Within HSE06, InGa4AsSb4 (space group Cm) is found to have a shortest distance between two atoms of 2.486 Å.
Sr2N2F (space group C2/c) was studied in r2SCAN, where its shortest distance between two atoms equals 1.325 Å.